| Compound | Space group | System | Theory | Result |
|---|---|---|---|---|
| ordered Rb0.875Na0.125Si | Pa-3 | at 300 K | DFT (r2SCAN) | median MFP of heat-carrying phonons 16 nm; median vg of heat-carrying phonons 1.6 km/s; median lifetime of the phonons responsible for heat conduction 7.9 ps |
| LaAu2GaSi | P4/nmm | - | DFT (r2SCAN) | Re εr at 633 nm wavelength 2.8; optical dielectric constant (imaginary part, 633 nm) 17 |